HfNi6Al (space group P4/mmm) by DFT (r2SCAN) => avg. Bader charge (Hf) 1.60 e, avg. Bader charge (Ni) -0.60 e, avg. Bader charge (Al) 1.99 e
Ag2HgSiSe3Te (space group Cm) by vdW-DF3-opt2 => average DOS within approximately ±0.2 eV of the Fermi level 0.069 states/eV per atom
La2Ga3Ge4 (space group Cmce) by DFT (r2SCAN) => plasma frequency ω_p 3.28 eV, r.m.s. Fermi speed 5.99 ×10⁵ m/s, product of resistivity and mean free path 30.8 ×10⁻¹⁶ Ω m², ħω_p,min 1.26 eV, largest principal plasma frequency 4.75 eV, electrical resistivity times electron mean free path (ρ·λ) for transport along the best axis 17.0 ×10⁻¹⁶ Ω m²
C13H13ClCuN2O2 (space group P-1) by hybrid DFT (HSE06) => max abs(m) in Cu atomic spheres 0.70 μ_B
GdNi(SO4)(OH)3 (space group Pnma) by r2SCAN+U => formation energy from the elements -1.91 eV/atom
CuBS2 (space group I-42d), P_S center by r2SCAN with HSE06 band edges => acceptor level (0/−) above E_v 1.16 eV, acceptor level (0/−) below E_c 1.61 eV
YAsO3 (space group P21/c) by DFT (r2SCAN) => pressure dependence of the mean index of refraction d⟨n⟩/dP 5.12 10⁻³ per GPa, max. stress optical coefficient (SOC) 7.38 per TPa, largest longitudinal-mode acousto-optic figure of merit 3.51 10⁻¹⁵ s³/kg, largest Brillouin scattering figure of merit n⁷p²/ρv 263.4 10⁻⁹ m² s/kg
SrTe3O8 (space group P42/m), V_Te center, 4j site at (0.44, 0.22, 0), most favorable growth conditions for the defect by r2SCAN with HSE06 band edges (remark: further charges may be stable) => midgap formation energy 4.38 eV
CuCo2F9 (space group C2) by r2SCAN+U => magnetic moment 0.00 μ_B/atom
Sc8MgC5 (space group C2/m) by DFT (r2SCAN) => average atomic basin volume of scandium from Bader analysis 12.0 Å³, average atomic basin volume of magnesium from Bader analysis 42.5 Å³, average atomic basin volume of carbon from Bader analysis 19.4 Å³
Sr3PtIn3Ge2 (space group P-62m) by DFT (r2SCAN) => σ_abs/V for a small spherical nanoparticle in water at λ = 400–700 nm 16 μm²/μm³, σ_abs/V for a small spherical nanoparticle in water at λ = 700–1350 nm 3.8 μm²/μm³
RbYCuBr6 (space group P1) by r2SCAN+rVV10 => spacing between the uppermost valence band and the next one of like spin 0.10 eV
La6Ir2O (space group P21/c) by DFT (r2SCAN) => bulk modulus K 53 GPa
Y2Co (10-1) (space group C2/m), outermost layer Y, subsurface Y and Co by DFT (r2SCAN) => outward displacement of the outermost Y atoms relative to the slab centre -0.30 Å
C2N2 (space group Pbca), at 1 GPa by PET-OMat-S+D3(BJ) (machine-learned potential) => mean atomic volume 15.7 Å³ per atom
CuPdSn8 (space group C222) by SevenNet-l3i5 (machine-learned potential) => lowest zone-center optical phonon frequency (negative if imaginary) 30.15 cm-1